Computed values

| compound | symmetry | system | theory | remark | result |
|---|---|---|---|---|---|
| Au10CaGa2 | #69 | - | r²SCAN | - | mean Bader charge (Ca) 1.52 e; mean Bader charge (Au) -0.30 e; mean Bader charge (Ga) 0.76 e |
| Ge2BiSb3Te8 | Pm | sheet, 1 layer | r2SCAN+rVV10 | - | cleavage energy 0.31 J/m2 |
| Be3WN4 | P-43m | - | r²SCAN | - | Fröhlich coupling α of the electrons 1.77; binding of the electrons' large polaron 201.3 meV; Fröhlich coupling α of the holes 0.98; binding of the holes' large polaron 109.6 meV; mass of the holes' large polaron 1.157 mₑ |
| cubic BaSnO3 | Pm-3m | Ba migration by the interstitial mechanism, charge: 2, path: the easiest that leads in all three directions | r2SCAN on a learned potential's paths | - | migration barrier in all three directions 1.79 eV |
| Au3NiPd4 | #139 | - | r²SCAN | - | resistivity times mean free path along worst axis 12.6 ×10⁻¹⁶ Ω m²; spin polarisation of current 32 % |
| AgInGeSe4 | I-4 | electrons | HSE06 + spin-orbit coupling | - | highest power factor over relaxation time (with a coefficient of at least 100 microvolt per K, 600 K) 4.9 ×10¹⁰ W/(m K² s); highest power factor over relaxation time (with a coefficient of at least 100 microvolt per K, 900 K) 9.3 ×10¹⁰ W/(m K² s) |
| MgNiPd6 | #123 | - | r²SCAN | - | log moment slope with log volume 1.43; hydrostatic bulk modulus 160 GPa |
| Fe2O24P6TiV3 | #1 | - | r2SCAN+U shifted to the HSE06 gap | - | calculated onset above band gap 0.01 eV; onset of direct absorption at 10 per μm 1.63 eV; direct absorption at 589 nm 2.6 per μm; efficiency of an ideal solar cell 0.5 μm thick by direct absorption 20.4 % |
| GeSiS4 | I-4 | P on Si's site, in the growth that favours it most | r2SCAN with HSE06 band edges | further charges may be stable | formation energy with Fermi level in mid gap 0.31 eV |
| B2Ta2Ti | #127 | (310) surface plane | r²SCAN | - | surface energy 3.17 J/m2 |
| antiperovskite CSnY3 | - | - | GGA-PBEsol | - | formation energy -0.73 eV/atom |
| Al3GaIn2N6 | #157 | - | GW (G0W0@PBEsol) | - | calculated band gap 2.66 eV |
| Mg2PdRh | #123 | - | r²SCAN | - | colour CIELAB (L*) 83; colour CIELAB (a*) 1; colour CIELAB (b*) 8; colour CIELAB (C*) 8 |
| OZr3 | #182 | (11-21) surface plane, 3 Zr termination above O and, on the other side, O termination above 3 Zr | r²SCAN | - | mean surface energy 1.78 J/m²; mean tensile surface stress averaged over directions 1.8 N/m |
| Ba5Ho8Zn4O21 | I4/m | - | r²SCAN | - | bulk over shear modulus 2.12; longitudinal sound speed 5.22 km/s; transverse sound speed 2.81 km/s; mean sound speed 3.13 km/s; Debye temperature 387 K; minimum lattice thermal conductivity 1.0 W/(m K) |
| Br4EuRb2 | #55 | - | r2SCAN+rVV10 | - | electron effective mass 0.42 m_e |